First-principles data

Compound & Symmetry & Method & Result \\
\hline
orthorhombic TiAg$_{2}$S$_{3}$ & Cmc2$_{1}$, No. 36 & PBEsol & cell volume (24 atoms) 499.0 Å³; volume per atom 20.79 Å³ \\
orthorhombic K$_{2}$BaO$_{4}$ & Ibam, No. 72 & r2SCAN & cell volume 508.2 Å³; number of formula units Z 4 \\
tetragonal Ga$_{4}$Pb$_{4}$GeS$_{12}$ & P$\bar{4}$2$_{1}$c, No. 114 & r2SCAN+rVV10 & cell volume 981.9 Å³; number of formula units Z 2 \\
Ta2Nb2AsP7 & P1 & PBEsol & cell volume 190.3 Å³; number of formula units Z 1 \\
hexagonal boron sulfide (B$_{2}$S$_{3}$) & P$\bar{6}$2c, No. 190 & optB86b-vdW & cell volume (20 atoms) 424.8 Å³ \\
MnP-type palladium monogermanide & - & PET-MAD-S 1.6 (machine-learned potential) & cell volume 129.7 Å³; number of formula units Z 4 \\
In3Al2P5 & I-4m2 & r2SCAN+D4 & cell volume 466.2 Å³; number of formula units Z 2 \\
rhombohedral CoGeS$_{4}$ & R$\bar{3}$m, No. 166 & r2SCAN+rVV10 & cell volume (hexagonal axes) 311.8 Å³; number of atoms in the cell 18 \\
hexagonal InNbS$_{2}$ & P$\bar{6}$m2, No. 187 & MACE-MPA-0 (machine-learned potential) & cell volume (Z = 1) 85.89 Å³ \\
trigonal Mo$_{2}$SiS$_{6}$ & P$\bar{3}$m1, No. 164 & optB86b-vdW & cell volume 161.9 Å³; number of atoms in the cell 9; volume per atom 17.99 Å³ \\
sinoite (disilicon dinitride oxide) & - & PBEsol+D3(BJ) & cell volume (Z = 4) 235.0 Å³ \\
tetragonal GaPt$_{5}$P & P4/mmm, No. 123 & SevenNet-l3i5 (machine-learned potential) & cell volume 108.4 Å³; number of formula units Z 1; volume per atom 15.49 Å³ \\
HfReSi & P-62m & r2SCAN & cell volume (9 atoms) 140.8 Å³ \\
trigonal Al$_{3}$As$_{2}$P & P3m1, No. 156 & LDA & cell volume 129.4 Å³; number of formula units Z 1 \\
tetragonal AlRhRuNb & P4mm, No. 99 & r2SCAN & cell volume 58.17 Å³; number of formula units Z 1 \\
orthorhombic NbFePb$_{2}$O$_{6}$ & Amm2, No. 38 & PET-OMat-S (machine-learned potential) & cell volume (20 atoms) 274.1 Å³ \\